Calculated properties

With rev-vdW-DF2, we obtain for BSe in P-3m1 an energy relative to the R-3m structure of 3.01 meV/atom.